{"compound": "CuAl", "space_group": "R3̄m", "method": "PBEsol", "density of states within about 0.2 eV of the Fermi energy [states/eV per atom]": 0.327, "Fermi velocity averaged over the Fermi surface [10⁵ m/s]": 9.245, "GH [GPa]": 45.56, "polycrystalline Young's modulus (Hill) [GPa]": 121.3, "C11 [GPa]": 162.4, "C12 [GPa]": 105.0, "experiment": "CuAl (body-centred orthorhombic): Young's modulus 138 GPa"}
{"compound": "Cd₃V", "space_group": "I4/mmm", "system": "cell parameters taken from VAl₃", "method": "r2SCAN", "density of states within about 0.2 eV of the Fermi energy [states/eV per atom]": 0.322, "Fermi velocity averaged over the Fermi surface [10⁵ m/s]": 5.579, "spin polarisation of the electronic states near the Fermi level [%]": -75.74, "maximum atom-resolved spin moment [μ_B]": 2.303}
{"compound": "W₂TaTi", "space_group": "P4/mmm", "method": "LDA", "density of states within about 0.2 eV of the Fermi energy [states/eV per atom]": 1.179, "Fermi velocity averaged over the Fermi surface [10⁵ m/s]": 5.100}
{"compound": "Cr3Si-type Nb₃Sb", "method": "PBE", "remark": "doubtful", "density of states within about 0.2 eV of the Fermi energy [states/eV per atom]": 0.507}